DFT results

β-NaFeO2-type magnesium silicon nitride, wavelength: 248, thickness: 2000, diameter: 80, bias: 5, gap: HSE06, bands: semilocal, hole mobility: 5
functional: a photodiode's simulation (drift-diffusion from r²SCAN and HSE06, with an input set by hand)
remark: with an input set by hand
photodiode quantum efficiency (QE) at 248 nm: 0.00 %
bandwidth-efficiency product: 0.00 GHz